DFT results

Within r²SCAN, CeIr2 in Fd-3m is found to have a unit cell volume of 436.3 Å³, a number of formula units Z of 8 and a volume per atom of 18.18 Å³.
Within DFT-LDA, trigonal AgCu₅Ru₂ in P3m1, no. 156 is found to have a conventional cell volume of 98.87 Å³ and a number of atoms in the cell of 8.
HoCuSb2 in P4/nmm was studied in r2SCAN+rVV10, where its cell volume V (8 atoms) equals 177.4 Å³ and its volume per atom equals 22.17 Å³.
orthorhombic AlMgOP in Pca2₁, no. 29 was studied in r2SCAN+rVV10, where its unit cell volume equals 249.9 Å³ and its number of atoms in the cell equals 16.
GeSi3 in P-4m2 was studied in GFN1-xTB (tight binding), where its cell volume V equals 90.23 Å³ and its number of formula units Z equals 1.
orthorhombic S₄SnW in Cmmm, no. 65 was studied in GGA-PBEsol, where its conventional cell volume equals 250.5 Å³ and its number of formula units Z equals 2.
Within r2SCAN+rVV10, Rb2SnBr4 in Cmmm is found to have a unit-cell volume of 606.8 Å³ and a number of atoms in the cell of 14.
hexagonal close-packed magnesium was studied in MEAM (force field), where its cell volume equals 46.34 Å³ and its number of atoms in the cell equals 2.
Within r²SCAN, AlSi2As in P3m1 is found to have a cell volume (Z = 6) of 516.0 Å³.
Within r2SCAN+U, trigonal Li₃Mn₂O₈Sc₃ in P3m1, no. 156 is found to have a unit cell volume of 173.3 Å³ and a number of formula units Z of 1.
Within r²SCAN, trigonal Mg₅O₆Zn in P3̄m1, no. 164 is found to have a unit-cell volume of 112.3 Å³ and a number of formula units Z of 1.
Within r²SCAN, rhombohedral Al₅AsN₂P₂ in R3m, no. 160 is found to have a cell volume V (hexagonal axes, 30 atoms) of 497.2 Å³.